Simulation summary

Formula & Space group & Method & Unit cell volume [Å³] & Number of formula units Z \\
\hline
orthorhombic IrSn2Pb2 & Pnc2 & PET-MAD-S 1.6 (machine-learned potential) & 253.3 & 2 \\